Formula; Symmetry; System; Method; Remark; Result
Y5Pd4Si6; Immm; (001) surface plane, top layer Y, then 2 Pd; r²SCAN; -; electron work function 3.16 eV
KFe(SO5)(SO4); P21/m; -; r²SCAN+U; -; electron effective mass along c 6.8 m_0
Nb2O5 (100) grown on MgTiO3 (01-12); -; -; r²SCAN+rVV10; -; "interface separation energy 2.52 J/m²; shortest interfacial contact distance 1.91 Å; interface dipole Δ 1.62 eV"
AcRh3Sn2; P6/mmm; -; r²SCAN; -; "ω_p 4.23 eV; root-mean-square Fermi velocity 6.46 ×10⁵ m/s; product of resistivity and mean free path 20.3 ×10⁻¹⁶ Ω m²; min. plasma freq. 2.45 eV; highest plasma frequency ω_p in any direction 6.45 eV; resistivity × MFP along the best axis 9.86 ×10⁻¹⁶ Ω m²"
K4I2O9; P63/mmc; CB electrons; HSE06+SOC; -; "maximum power factor per unit relaxation time (PF/τ) at 300 K 3.3 ×10¹⁰ W/(m K² s); maximum power factor per unit relaxation time (PF/τ) at 600 K 7.8 ×10¹⁰ W/(m K² s); maximum power factor per unit relaxation time (PF/τ) at 900 K 12 ×10¹⁰ W/(m K² s)"
Ta7Cr6; R-3m; -; r²SCAN; -; average volume per atom 15.2 Å3/atom
TiAuGa2; P4/mmm; -; r²SCAN, quasi-harmonic to first order; -; "average linear CTE at 300 K (r2SCAN) 14.5 ppm/°C; average linear thermal expansion coefficient from 300 to 1000 K calculated with r2SCAN 15.1 ppm/°C; average Grüneisen parameter at 300 K (r2SCAN) 2.22; thermal pressure coefficient αK_T at 300 K calculated with r²SCAN 5.59 MPa/K"
Ca3RhC4; C2/m; -; r²SCAN; -; "Im ε_inter at ħω = 0.5 eV 6.5; Im ε_inter at ħω = 0.75 eV 3.9; Im ε_inter at ħω = 1 eV 4.0; Im ε_inter at ħω = 1.25 eV 4.4; Im ε_inter at ħω = 1.5 eV 6.0; Im ε_inter at ħω = 2 eV 6.6"
NbWSi2C4; P3m1; -; PBEsol+DMFT; -; "max. long-lived d moment (PM state) 0.064 μB; largest instantaneous d-shell moment m_inst 1.629 μB; m*/m_band 1.023"
beta-ZnP2; -; -; r²SCAN+SOC; The undoped crystal's own electrons and holes change the coefficient by 10 μV/K or more up to 10¹⁸ per cm³ at 900 K, and the second set's often at heavier doping and lower temperature too. Those values hang on the gap, and on giving electrons and holes the same relaxation time. r2SCAN usually makes a gap too narrow. HSE06 gives these bands a gap of 1.45 eV; "relaxation-time-normalized electrical conductivity of the undoped crystal along its most conductive axis at 600 K 0.0017 ×10¹⁸ per Ω m s; relaxation-time-normalized electrical conductivity of the undoped crystal along its most conductive axis at 900 K 0.078 ×10¹⁸ per Ω m s; undoped σ/τ along the second-best conducting axis at 600 K 0.00022 ×10¹⁸ per Ω m s; undoped σ/τ along the second-best conducting axis at 900 K 0.0080 ×10¹⁸ per Ω m s; σ/τ (no doping, third principal direction, T = 600 K) 9.2e-05 ×10¹⁸ per Ω m s; σ/τ (no doping, third principal direction, T = 900 K) 0.0036 ×10¹⁸ per Ω m s"
BaAg2SiSe4; I-42m; -; r²SCAN+rVV10; -; "mean Bader atomic volume of silver 23.0 Å³; mean Bader atomic volume of barium 27.0 Å³; mean Bader atomic volume of silicon 8.1 Å³; mean Bader atomic volume of selenium 31.1 Å³"
C8H10O8P2U; P21/c; -; r²SCAN+rVV10; -; "computed smallest direct band-gap energy E_g,dir 1.68 eV; computed E_g (with SOC) 1.58 eV"
Sr3MgZn7; Cmcm; -; r²SCAN; -; net spin moment 0.00 Bohr magnetons per atom
NaRaTaSe4; P21/m; -; r²SCAN+rVV10; -; "V_zz(Na) 0.41 ×10²¹ V/m²; Na-site field-gradient asymmetry parameter 0.62; Na quadrupolar coupling constant C_Q (absolute value) 1.02 MHz; highest-frequency Na NQR line 0.542 MHz; V_zz(Ra) -12.6 ×10²¹ V/m²; Ra-site field-gradient asymmetry parameter 0.01"
Cs5AsS4Cl2; Amm2; -; r²SCAN; -; optical dielectric constant calculated with r2SCAN 2.90
orthorhombic Co2P; -; -; r²SCAN; -; "largest site-resolved magnetic moment 1.23 μB; μ_0M_s 0.00 T; abs((N_↑ − N_↓)/(N_↑ + N_↓)) at E_F 0.00 %; FM stabilisation energy against the most favourable competing order -29 meV per magnetic atom"